DFT results

compound; symmetry; method; phonon entropy at 50 K [J/(mol K)]; phonon entropy at 100 K [J/(mol K)]; phonon entropy at 200 K [J/(mol K)]; phonon entropy at 298 K [J/(mol K)]; phonon entropy at 600 K [J/(mol K)]; phonon entropy at 1000 K [J/(mol K)]
In3SbS2; #31; r2SCAN+rVV10; 48.6; 114.6; 204.0; 261.0; 363.6; 439.8